tetragonal BaMgO$_2$ [P4/nmm] by HSE06 hybrid DFT -> cell volume V 120.1 Å³, number of atoms in the cell 8
monoclinic Hf$_6$CN$_5$ [C2/m] by r2SCAN meta-GGA -> cell volume V (Z = 2) 282.0 Å³
trigonal CdZnS$_2$ [P3m1] by PET-MAD-S 1.6 (machine-learned potential) -> cell volume V (8 atoms) 178.9 Å³, volume per atom 22.37 Å³
tetragonal ZrAgGa [I4mm] by MACE-MPA-0 (machine-learned potential) -> cell volume V 110.1 Å³, number of formula units Z 2
SiO2 [Pccn] by non-SCC DFTB (tight binding) -> cell volume V (Z = 8) 313.2 Å³, volume per atom 13.05 Å³
tetragonal Ir$_5$Rh$_3$ [P4/mmm] by BEEF-vdW -> cell volume V 115.9 Å³, number of formula units Z 1
rhombohedral Y$_2$Ni$_2$SiTe [R3m] by PET-OMat-S+D3(BJ) (machine-learned potential) -> cell volume V (hexagonal axes, Z = 3) 347.5 Å³
PtIn2 [Fm-3m] by SCAN -> cell volume V (12 atoms) 254.7 Å³